Sc3Ru2Al in P4/mmm by PBEsol => unit-cell volume 101.7 Å³, number of atoms in the cell 6